KEuGeS4 in P21 by HSE06+D3 => spin moment per Eu atom 6.12 Bohr magnetons